β-TaON [P2₁/c, No. 14], Oᵢ defect; r2SCAN with HSE06 band edges; charge-state transition level (4+/3+) referenced to the VBM 0.67 eV; charge-state transition level (4+/3+) under the CBM 2.45 eV; charge-state transition level (3+/2+) referenced to the VBM 0.83 eV; charge-state transition level (3+/2+) under the CBM 2.29 eV
monoclinic Ge(SeO₃)₂ [P2₁/c, No. 14], S_O defect, atomic position 4e: 0.29, 0.71, 0.59; r2SCAN with HSE06 band edges (remark: further charges may be stable); charge-state transition level (4+/0) referenced to the VBM 1.34 eV; charge-state transition level (4+/0) under the CBM 4.49 eV
NASICON-type NaHf₂(AsO₄)₃, N_O defect, 36f site at (0.01, 0.19, 0.19); r2SCAN with HSE06 band edges; charge-state transition level (1+/0) referenced to the VBM 1.55 eV; charge-state transition level (1+/0) under the CBM 4.65 eV; charge-state transition level (0/1-) referenced to the VBM 2.63 eV; charge-state transition level (0/1-) under the CBM 3.56 eV
amorphous Al2O3, interstitial N, mean over sites; r2SCAN meta-GGA (remark: the same calculation in HSE06 failed its lab check; a learned potential made the glass); charge-state transition level (1+/0) referenced to the VBM 0.81 eV; charge-state transition level (0/1-) referenced to the VBM 1.90 eV; charge-state transition level (1-/2-) referenced to the VBM 2.22 eV; charge-state transition level (2-/3-) referenced to the VBM 2.74 eV; charge-state transition level (0/2-) referenced to the VBM 2.06 eV; charge-state transition level (1-/3-) referenced to the VBM 2.48 eV
epsilon-Bi₂O₃, Sn_Bi defect; r2SCAN with HSE06 band edges; charge-state transition level (1+/1-) referenced to the VBM 1.86 eV; charge-state transition level (1+/1-) under the CBM 1.41 eV
monoclinic Sr₂ZnBiP [P2₁/m, No. 11], La_Sr defect, atomic position 2e: 0.23, 0.25, 0.97; r2SCAN+rVV10 with HSE06 band edges; charge-state transition level (1+/0) referenced to the VBM 0.65 eV; charge-state transition level (1+/0) under the CBM 0.19 eV
tetragonal HgBeTe₂ [I4̄2d, No. 122], Hgᵢ defect; HSE06 hybrid DFT (remark: further charges may be stable); charge-state transition level (2+/0) referenced to the VBM 1.09 eV; charge-state transition level (2+/0) under the CBM 0.82 eV
bismuthinite (Bi2S3) [Pnma], P on S's site, site 4c at 0.05 0.25 0.63; r2SCAN+rVV10 with HSE06 band edges; charge-state transition level (3+/1-) referenced to the VBM 0.97 eV; charge-state transition level (3+/1-) under the CBM 1.01 eV
orthorhombic RbCdCl₃ [Pnma, No. 62], Clᵢ defect; r2SCAN+rVV10 with HSE06 band edges; charge-state transition level (1+/0) referenced to the VBM 1.85 eV; charge-state transition level (1+/0) under the CBM 3.26 eV; charge-state transition level (0/1-) referenced to the VBM 2.17 eV; charge-state transition level (0/1-) under the CBM 2.95 eV
clinopyroxene CaZnGe₂O₆ [C2/c, No. 15], Li_Zn defect; DD-RSH-CAM (remark: further charges may be stable); charge-state transition level (0/1-) referenced to the VBM 2.01 eV; charge-state transition level (0/1-) under the CBM 4.34 eV
orthorhombic Sr₂GaAlSe₅ [Cmc2₁, No. 36], N_Se defect, 4a position with (x, y, z) = (0, 0.31, 0.29); DD-RSH-CAM; charge-state transition level (0/1-) referenced to the VBM 1.37 eV; charge-state transition level (0/1-) under the CBM 1.28 eV
triclinic SrWON₂ [P1, No. 1], Sr_W defect, 1a position with (x, y, z) = (0.64, 0.62, 0.11); r2SCAN with HSE06 band edges (remark: further charges may be stable); charge-state transition level (0/1-) referenced to the VBM 0.55 eV; charge-state transition level (0/1-) under the CBM 0.86 eV; charge-state transition level (1-/2-) referenced to the VBM 0.88 eV; charge-state transition level (1-/2-) under the CBM 0.53 eV; charge-state transition level (2-/4-) referenced to the VBM 1.29 eV; charge-state transition level (2-/4-) under the CBM 0.12 eV
ferroelectric orthorhombic HfO₂, (Y_Hf + Sc_Hf) complex; HSE06 hybrid DFT (remark: the host may rearrange around Sc_Hf–Y_Hf(0)); charge-state transition level (0/2-) referenced to the VBM 1.02 eV; charge-state transition level (0/2-) under the CBM 5.07 eV
orthorhombic Ag₂SnSe₃ [Imm2, No. 44], Al_Sn defect; r2SCAN+rVV10 with HSE06 band edges; charge-state transition level (0/1-) referenced to the VBM 0.08 eV; charge-state transition level (0/1-) under the CBM 0.03 eV
monoclinic Cu₂In₂Te₃S [C2, No. 5], V_Cu defect; DD-RSH-CAM; charge-state transition level (0/1-) referenced to the VBM 0.03 eV; charge-state transition level (0/1-) under the CBM 1.21 eV
m-ZrO₂, Si_Zr defect; r2SCAN meta-GGA; charge-state transition level (1+/0) referenced to the VBM 0.15 eV; charge-state transition level (0/1-) referenced to the VBM 3.94 eV
Rb2Bi2(SeO3)3F2 [Cm], interstitial H; r2SCAN with HSE06 band edges; charge-state transition level (1+/1-) referenced to the VBM 2.97 eV; charge-state transition level (1+/1-) under the CBM 1.56 eV
monoclinic YWN₃ [P2₁/m, No. 11], Hᵢ defect; HSE06 hybrid DFT; charge-state transition level (1+/0) referenced to the VBM 2.36 eV; charge-state transition level (1+/0) under the CBM 0.03 eV
beta-La₂WO₆, C_O defect, 4a position with (x, y, z) = (0.17, 0.3, 0.25); HSE06 hybrid DFT (remark: further charges may be stable); charge-state transition level (4+/2-) referenced to the VBM 3.06 eV; charge-state transition level (4+/2-) under the CBM 1.69 eV
non-crystalline La₀.₁₈₁₈Hf₀.₁₈₁₈O₀.₆₃₆₄, Si_Hf defect, mean across sites; HSE06 hybrid DFT (remark: this method failed its lab check; a learned potential made the glass; the carrier often lies away from the defect); charge-state transition level (1+/0) referenced to the VBM 0.74 eV; charge-state transition level (1+/0) under the CBM 4.59 eV; charge-state transition level (0/1-) referenced to the VBM 4.64 eV; charge-state transition level (0/1-) under the CBM 0.69 eV; charge-state transition level (1-/2-) referenced to the VBM 4.36 eV; charge-state transition level (1-/2-) under the CBM 0.97 eV
rhombohedral K₃Ag₃As₂ [R3̄m, No. 166], Hᵢ defect; HSE06 hybrid DFT; charge-state transition level (1+/1-) referenced to the VBM 1.26 eV; charge-state transition level (1+/1-) under the CBM 0.38 eV
hexagonal Ta₆O₁₃(TeO₃)₂ [P6₃/m, No. 176], Sb_Te defect; r2SCAN+rVV10 with HSE06 band edges; charge-state transition level (3+/1+) referenced to the VBM 1.57 eV; charge-state transition level (3+/1+) under the CBM 2.76 eV; charge-state transition level (1+/1-) referenced to the VBM 2.10 eV; charge-state transition level (1+/1-) under the CBM 2.23 eV
sarabauite CaSb₁₀O₁₀S₆, Sn_Sb defect, 8f site at (0.23, 0.41, 0.13); HSE06 hybrid DFT (remark: The perfect crystal gains by a distortion that a defect or a carrier set off in another calculation, so it is probably unstable at 0 K, and these numbers are for the undistorted form); charge-state transition level (1+/1-) referenced to the VBM 0.93 eV; charge-state transition level (1+/1-) under the CBM 1.58 eV
monoclinic CsOH·3H₂O [P2₁/c, No. 14], Sr_Cs defect; DD-RSH-CAM; charge-state transition level (1+/0) referenced to the VBM 8.50 eV; charge-state transition level (1+/0) under the CBM 1.03 eV; charge-state transition level (0/1-) referenced to the VBM 9.02 eV; charge-state transition level (0/1-) under the CBM 0.51 eV
sinoite (Si₂N₂O), (V_Si + F_O) complex; HSE06 hybrid DFT (remark: the host may rearrange around F_O–v_Si(+1); the host may rearrange around F_O–v_Si(0)); charge-state transition level (1+/0) referenced to the VBM 2.48 eV; charge-state transition level (1+/0) under the CBM 4.12 eV
InSbS3 [Pnma], Sn on In's site; HSE06 hybrid DFT (remark: further charges may be stable); charge-state transition level (1+/1-) referenced to the VBM 1.86 eV; charge-state transition level (1+/1-) under the CBM 0.28 eV
orthorhombic As₂SO₆ [P2₁2₁2, No. 18], Sn_As defect; r2SCAN+rVV10 with HSE06 band edges; charge-state transition level (1+/0) referenced to the VBM 1.47 eV; charge-state transition level (1+/0) under the CBM 4.32 eV; charge-state transition level (0/1-) referenced to the VBM 1.86 eV; charge-state transition level (0/1-) under the CBM 3.93 eV
monoclinic Y₅ScN₆ [C2/m, No. 12], Hᵢ defect; DD-RSH-CAM; charge-state transition level (1+/0) referenced to the VBM 1.07 eV; charge-state transition level (1+/0) under the CBM 0.00 eV
monoclinic Bi₃In₅S₁₂ [C2/m, No. 12], S_In defect, 2a position with (x, y, z) = (0, 0, 0); r2SCAN with HSE06 band edges; charge-state transition level (1+/0) referenced to the VBM 0.75 eV; charge-state transition level (1+/0) under the CBM 1.34 eV; charge-state transition level (0/1-) referenced to the VBM 0.79 eV; charge-state transition level (0/1-) under the CBM 1.31 eV
AlN [P42/mnm], N on Al's site; DD-RSH-CAM; charge-state transition level (3-/4-) referenced to the VBM 5.01 eV; charge-state transition level (3-/4-) under the CBM 1.12 eV
alpha-quartz SiO₂ [P3₂21, No. 154], (V_O + As_Si) complex; r2SCAN meta-GGA; charge-state transition level (0/1-) referenced to the VBM 4.57 eV
non-crystalline N₀.₅₇₁₄Si₀.₄₂₈₆, F_N defect, mean across sites; HSE06 hybrid DFT (remark: this method failed its lab check in oxides; a learned potential made the glass; the carrier often lies away from the defect); charge-state transition level (2+/1+) referenced to the VBM 1.60 eV; charge-state transition level (2+/1+) under the CBM 2.61 eV; charge-state transition level (1+/0) referenced to the VBM 0.61 eV; charge-state transition level (1+/0) under the CBM 3.60 eV; charge-state transition level (0/1-) referenced to the VBM 2.90 eV; charge-state transition level (0/1-) under the CBM 1.31 eV